DFT results

[HSE12s] Hf2SSe2Te (P3m1), in the unit cell of Ge2SSe2Te: calculated bandgap energy = 0.00 eV
[r2SCAN+U] MnGa2F6 (C2/c) (remark: without LO-TO splitting): maximum zone-center phonon frequency (no LO-TO splitting) = 623 cm-1